First-principles data

compound; space group; method; interband ε2 (0.5 eV); interband ε2 (0.75 eV); interband ε2 (1 eV); interband ε2 (1.25 eV); interband ε2 (1.5 eV); interband ε2 (2 eV)
Pd6Cu5Zn; Cmmm, orthorhombic; DFT (r2SCAN); 18; 21; 18; 28; 28; 20